1. rhombohedral sodium indate (NaInO₂) in R3̄m, No. 166, uniaxial strain ε = -2.25% along [0001]: PBEsol mean transverse strain 0.363 %